{"compound": "SrPuBr6", "space_group": "R-3", "method": "r2SCAN+U", "energy separation between the spin-up and spin-down valence band maxima [eV]": 0.20, "spin splitting between the conduction band edges [eV]": 1.22}
{"compound": "PbBiO(PO4)", "space_group": "#2", "method": "r2SCAN shifted to the HSE06 gap", "long-wavelength refractive index": 2.00, "electronic part of the relative permittivity (εel)": 4.02, "optical constant n at 589 nm": 2.05, "long-wavelength Δn": 0.052, "optical anisotropy Δn (589 nm)": 0.058, "Abbe number": 29}
{"compound": "Cr2WO6", "space_group": "P-31m", "method": "r2SCAN", "largest local moment [μ_B]": 2.29, "μ0M [T]": 0.00, "FM stabilisation energy against the most favourable competing order [meV per magnetic atom]": -113, "experimental value": "Cr2WO6 (P42/mnm): ordered moment 2.14 μB (for Cr, 4.2 K)"}
{"compound": "AgScSe2", "space_group": "P-3m1", "method": "HSE06", "calculated min. direct gap [eV]": 2.21}
{"compound": "YScRhPt", "space_group": "P4mm", "method": "r2SCAN", "average Bader volume of Y [Å^3]": 14.3, "average Bader volume of Sc [Å^3]": 10.2, "average Bader volume of Rh [Å^3]": 24.6, "average Bader volume of Pt [Å^3]": 26.1}
{"compound": "Sc2SiO5", "space_group": "#141", "system": "300 K", "method": "r2SCAN", "50% thermal conductivity accumulation frequency at 100 nm grain size [cm⁻¹]": 142, "90% thermal conductivity accumulation frequency at 100 nm grain size [cm⁻¹]": 294}
{"compound": "CrTiN", "space_group": "#129", "method": "r2SCAN with spin–orbit coupling", "MAE density [MJ/m³]": -0.16, "E_MCA [meV per magnetic atom]": -0.032}
{"compound": "HfNiIrIn", "space_group": "#216", "method": "r2SCAN", "position of the reflectivity dip [nm]": 540, "dip reflectivity R_dip [%]": 36}